Computed values

Compound	Symmetry	experimental value	Method	Result
Sc$_3$Cu$_4$Sn$_4$	Immm, orthorhombic	-	r2SCAN meta-GGA	convex hull distance ΔE$_{hull}$ 68 meV per atom; cohesive energy per atom 4.13 eV per atom; DOS at E$_F$ 0.21 per eV per atom; bare electronic specific heat coefficient γ 5.4 mJ/(mol K²); crystallographic density D$_x$ 6.92 g/cm^3; DFT+SOC formation energy -0.429 eV per atom
Ag$_3$Al	R3, rhombohedral	Ag3Al (Mn type (cP20), P4332): density 8.7 g/cm³	r2SCAN meta-GGA	convex hull distance ΔE$_{hull}$ 0.0 meV per atom; cohesive energy per atom 3.11 eV per atom; DOS at E$_F$ 0.16 per eV per atom; bare electronic specific heat coefficient γ 1.48 mJ/(mol K²); crystallographic density D$_x$ 8.68 g/cm^3
SrMg$_2$Zn$_2$Ga$_2$	R$\bar{3}$m, rhombohedral	-	r2SCAN meta-GGA	convex hull distance ΔE$_{hull}$ 12 meV per atom; cohesive energy per atom 2.30 eV per atom; DOS at E$_F$ 0.24 per eV per atom; bare electronic specific heat coefficient γ 3.99 mJ/(mol K²); crystallographic density D$_x$ 4.55 g/cm^3
Zr$_5$TiAl$_3$	P6$_3$/mcm, hexagonal	-	r2SCAN meta-GGA	convex hull distance ΔE$_{hull}$ 24 meV per atom; cohesive energy per atom 5.26 eV per atom; DOS at E$_F$ 0.76 per eV per atom; bare electronic specific heat coefficient γ 16.20 mJ/(mol K²); crystallographic density D$_x$ 5.37 g/cm^3
SrRhAs$_2$	Cmcm, orthorhombic	-	r2SCAN meta-GGA	convex hull distance ΔE$_{hull}$ 38 meV per atom; cohesive energy per atom 4.15 eV per atom; DOS at E$_F$ 0.54 per eV per atom; bare electronic specific heat coefficient γ 5.08 mJ/(mol K²); crystallographic density D$_x$ 6.63 g/cm^3
PdPtB	P2/m	-	r2SCAN meta-GGA	convex hull distance ΔE$_{hull}$ 0.0 meV per atom; cohesive energy per atom 5.64 eV per atom; DOS at E$_F$ 0.24 per eV per atom; bare electronic specific heat coefficient γ 1.65 mJ/(mol K²); crystallographic density D$_x$ 13.39 g/cm^3; DFT+SOC formation energy -0.293 eV per atom
La$_8$RhIr$_3$Au$_4$	R$\bar{3}$m, rhombohedral	-	r2SCAN meta-GGA	convex hull distance ΔE$_{hull}$ 39 meV per atom; cohesive energy per atom 5.34 eV per atom; DOS at E$_F$ 0.43 per eV per atom; bare electronic specific heat coefficient γ 16.2 mJ/(mol K²); crystallographic density D$_x$ 9.59 g/cm^3; DFT+SOC formation energy -0.821 eV per atom
NiCuAu$_2$	Cmmm, orthorhombic	-	r2SCAN meta-GGA	convex hull distance ΔE$_{hull}$ 62 meV per atom; cohesive energy per atom 3.82 eV per atom; DOS at E$_F$ 0.32 per eV per atom; bare electronic specific heat coefficient γ 3.00 mJ/(mol K²); crystallographic density D$_x$ 15.07 g/cm^3; DFT+SOC formation energy 0.010 eV per atom
Ag$_2$PuS$_3$	Immm, orthorhombic	-	r2SCAN meta-GGA	convex hull distance ΔE$_{hull}$ 17 meV per atom; cohesive energy per atom 3.94 eV per atom; DOS at E$_F$ 0.46 per eV per atom; bare electronic specific heat coefficient γ 6.54 mJ/(mol K²); crystallographic density D$_x$ 7.41 g/cm^3; DFT+SOC formation energy -0.964 eV per atom
Nb$_4$WRh	P2/m, monoclinic	-	r2SCAN meta-GGA	convex hull distance ΔE$_{hull}$ 44 meV per atom; cohesive energy per atom 6.71 eV per atom; DOS at E$_F$ 0.75 per eV per atom; bare electronic specific heat coefficient γ 10.56 mJ/(mol K²); crystallographic density D$_x$ 10.8 g/cm^3; DFT+SOC formation energy -0.181 eV per atom
La$_4$Pd$_{12}$Al	Im$\bar{3}$m, cubic	-	r2SCAN meta-GGA	convex hull distance ΔE$_{hull}$ 0.0 meV per atom; cohesive energy per atom 4.91 eV per atom; DOS at E$_F$ 0.22 per eV per atom; bare electronic specific heat coefficient γ 8.8 mJ/(mol K²); crystallographic density D$_x$ 9.72 g/cm^3
Sr$_2$Ca$_6$Ir	Fm$\bar{3}$m, cubic	-	r2SCAN meta-GGA	convex hull distance ΔE$_{hull}$ 17 meV per atom; cohesive energy per atom 2.72 eV per atom; DOS at E$_F$ 0.82 per eV per atom; bare electronic specific heat coefficient γ 17.28 mJ/(mol K²); crystallographic density D$_x$ 2.70 g/cm^3; DFT+SOC formation energy -0.132 eV per atom
V$_2$IrC	R$\bar{3}$m, rhombohedral	-	r2SCAN meta-GGA	convex hull distance ΔE$_{hull}$ 33 meV per atom; cohesive energy per atom 6.62 eV per atom; DOS at E$_F$ 0.75 per eV per atom; bare electronic specific heat coefficient γ 7.12 mJ/(mol K²); crystallographic density D$_x$ 11.13 g/cm^3; DFT+SOC formation energy -0.599 eV per atom
HfPdAl$_2$	Cmcm, orthorhombic	-	r2SCAN meta-GGA	convex hull distance ΔE$_{hull}$ 47 meV per atom; cohesive energy per atom 5.11 eV per atom; DOS at E$_F$ 0.32 per eV per atom; bare electronic specific heat coefficient γ 3.04 mJ/(mol K²); crystallographic density D$_x$ 8.40 g/cm^3; DFT+SOC formation energy -0.696 eV per atom
Y3Pd2In	P4/mmm	-	r2SCAN meta-GGA	convex hull distance ΔE$_{hull}$ 40 meV per atom; cohesive energy per atom 4.62 eV per atom; DOS at E$_F$ 0.57 per eV per atom; bare electronic specific heat coefficient γ 8.04 mJ/(mol K²); crystallographic density D$_x$ 7.10 g/cm^3
Y$_4$CuC$_2$S	P$\bar{6}$m2, hexagonal	-	r2SCAN meta-GGA	convex hull distance ΔE$_{hull}$ 88 meV per atom; cohesive energy per atom 5.68 eV per atom; DOS at E$_F$ 0.28 per eV per atom; bare electronic specific heat coefficient γ 5.28 mJ/(mol K²); crystallographic density D$_x$ 5.08 g/cm^3